Computed values

When RuAl (100) [Pm-3m] deposited on BaZrO3 (100) [Pm-3m] is calculated with r²SCAN+rVV10, the shortest distance across is 2.14 Å and the interface dipole is 0.823 eV.
When Ge3Ir4Pb (space group Pm) is calculated with r2SCAN, the formation energy is -0.16 eV per atom.
We ran r2SCAN on Ba2Mg2Ga (space group C2/c) and found that its unscreened plasma energy of free electrons is 1.94 eV, its least unscreened plasma energy over polarisations is 1.44 eV, its lowest plasmon is 8.95 eV, its plasmonic quality −ε1/ε2 at 633 nm is 0.17, its sunlight absorbed by an opaque piece is 43 % and its daylight through a 10 nm film is 29 %.
We ran r²SCAN+U on MnNiO7P2 (space group C2) and found that its bulk over shear modulus is 2.38, its longitudinal sound speed is 7.35 km/s, its transverse sound speed is 3.81 km/s, its mean sound speed is 4.27 km/s, its Debye temperature is 572 K and its minimum lattice thermal conductivity is 1.7 W/(m K).
We ran r²SCAN+SOC on conduction-band electrons in AgAuBaSe2 (space group Cmme) (remark: The undoped crystal's own electrons and holes change the coefficient by 10 μV/K or more up to 10¹⁸ per cm³ at 900 K, and the second set's often at heavier doping and lower temperature too. Those values hang on the gap, and on giving electrons and holes the same relaxation time. r2SCAN usually makes a gap too narrow. HSE06 gives these bands a gap of 1.26 eV) and found that its Seebeck coefficient at 300 K (doping 1e+18 per cm³) is -499 μV/K, its Seebeck coefficient at 300 K (doping 1e+19 per cm³) is -304 μV/K, its Seebeck coefficient at 300 K (doping 1e+20 per cm³) is -130 μV/K and its Seebeck coefficient at 300 K (doping 1e+21 per cm³) is -48 μV/K.
We ran r2SCAN on MoNb12Sn3 (space group Pmmm) and found that its reflectance (450 nm) is 55 %, its reflectance (550 nm) is 59 %, its reflectance (633 nm) is 63 % and its reflectance (650 nm) is 64 %.
We ran r²SCAN+rVV10 on SiO2 (10-10) [P3221] deposited on Sr3V2O8 (0001) [R-3m] and found that its shortest distance across is 1.67 Å and its interface dipole is 4.90 eV.
We ran r2SCAN on Ba3Ca7 (space group C2/m) and found that its magnetic moment is 0.00 μB per atom.
We ran r²SCAN+rVV10 on RbK2LiI4 (space group Cmcm) and found that its mean Bader basin volume (Rb) is 32.4 Å³, its mean Bader basin volume (K) is 22.2 Å³, its mean Bader basin volume (Li) is 4.2 Å³ and its mean Bader basin volume (I) is 62.6 Å³.
When Rb3Ce3TiS8 (space group R-3m) is calculated with r²SCAN+rVV10, the formation energy is -1.95 eV per atom.
We ran r²SCAN+rVV10 on BaMnSe4Sn (space group Fdd2) and found that its bulk over shear modulus is 2.14, its longitudinal sound speed is 3.27 km/s, its transverse sound speed is 1.75 km/s, its mean sound speed is 1.96 km/s, its Debye temperature is 187 K and its minimum lattice thermal conductivity is 0.39 W/(m K).
We ran r2SCAN on CoPZr (space group P63/mmc) and found that its unscreened plasma energy of free electrons is 4.26 eV, its least unscreened plasma energy over polarisations is 3.64 eV, its lowest plasmon is 19.74 eV, its sunlight absorbed by an opaque piece is 49 %, its daylight through a 10 nm film is 36 % and its width of hyperbolic range is 0.00 eV.
When LiNp2O8Pb (space group C2/m) is calculated with HSE06, the calculated band gap is 0.00 eV.
We ran r²SCAN+SOC on conduction-band electrons in O3ScY (space group Imma) and found that its highest power factor over relaxation time (with a coefficient of at least 100 microvolt per K, 300 K) is 3.6 ×10¹⁰ W/(m K² s) and its highest power factor over relaxation time (with a coefficient of at least 100 microvolt per K, 600 K) is 16 ×10¹⁰ W/(m K² s).
When byströmite (MgO6Sb2) (600 K) is calculated with r2SCAN, the lattice thermal conductivity is 12 W/(m K), the isotopically pure lattice thermal conductivity is 13 W/(m K), the lattice thermal conductivity in 100 nm grains is 7.9 W/(m K), the lattice thermal diffusivity is 3.7 mm²/s, the isochoric heat capacity is 3.35 MJ/(m³ K) and the heat capacity weighted anharmonic linewidth percent of frequency is 1.7.
We ran r²SCAN+D4 on a neutral missing hydrogen atom (site 2 of 3) in H5KRb4 (space group R-3m) (40-site supercell, all Δμ = 0 relative to the elemental phases) and found that its formation energy is 1.07 eV.
We ran r2SCAN on Ga3Ir2RuZr3 (space group P-62m) and found that its mean interband ε2 from 800 to 2500 nm is 34.
We ran PBEsol on Ni2O8V2Zn (space group Cmce) and found that its volume is 10.5 Å³ per atom.
We ran B3LYP on A15 Cr3Si (remark: in its own antiferromagnetic order) and found that its magnetic moment is 0.00 μB per atom.
We ran r²SCAN+rVV10 on K3BiPu2Te6 (space group C2/m) and found that its nearest neighbours (Bi–Te) is 3.15 Å, its nearest neighbours (Pu–Te) is 3.15 Å and its nearest neighbours (K–Te) is 3.50 Å.
We ran MPB, on r²SCAN+rVV10 with the gap of G0W0 from r²SCAN on wurtzite BeSe (space group P63mc) (gap: G0W0) and found that its shortest wavelength at which a waveguide's dispersion is anomalous is 543 nm.
When V (space group Im-3m) is calculated with LDA, the density of states within about 0.2 eV of the Fermi level is 1.800 states/eV per atom, the mean Fermi velocity is 3.958 10⁵ m/s, the Drude plasma energy (mean over directions) is 8.292 eV and the resistivity times mean free path, ρλ (mean over directions) is 3.414 10⁻¹⁶ Ω m². Experiment gives V (Im-3m) a plasma energy of 5.29 eV (from infrared Drude fit, optical).
We ran HSE06+SOC on hole-type charge carriers in H2O6Se2Sr (space group P-1) and found that its highest power factor over relaxation time (300 K) is 6.0 ×10¹⁰ W/(m K² s), its highest power factor over relaxation time (600 K) is 10 ×10¹⁰ W/(m K² s) and its highest power factor over relaxation time (900 K) is 12 ×10¹⁰ W/(m K² s).
When a substitutional chlorine impurity at the oxygen site in Mo3O12Y2 (space group P-421m) (8f site at (0.04, 0.81, 0.1)) is calculated with HSE06, the transition level above valence band (+1/0) is 3.93 eV and the transition level below conduction band (+1/0) is 1.09 eV.